We ran PET-OMat-S (machine-learned potential) on NiCaSi2 (space group Cmcm) and found that its cell volume is 280.7 Å³, its number of atoms in the cell is 16 and its volume per atom is 17.54 Å³.

We ran HSE on BiTlNaCs (space group R3m) and found that its cell volume (hexagonal axes, Z = 3) is 503.4 Å³ and its volume per atom is 41.95 Å³.

When Li2CN2 (space group I4/mmm) is calculated with r²SCAN, the cell volume is 116.4 Å³ and the number of formula units Z is 2.

When CsLa3Te4 (space group P63/mmc) is calculated with r²SCAN+rVV10, the unit cell volume (Z = 2) is 607.2 Å³ and the volume per atom is 37.95 Å³.

We ran r²SCAN+U+rVV10 on CrIn2F6 (space group C2/m) and found that its unit cell volume (Z = 2) is 257.9 Å³.

We ran r²SCAN on PtGeTe (space group P213) and found that its unit cell volume is 249.5 Å³ and its number of atoms in the cell is 12.

We ran PET-OMAD-S (machine-learned potential) on chalcopyrite AlCuSe2 and found that its cell volume V (Z = 4) is 340.7 Å³.

When KN3 (space group R-3m) is calculated with mBEEF, the unit-cell volume (hexagonal axes) is 245.5 Å³, the number of formula units Z is 3 and the volume per atom is 20.46 Å³.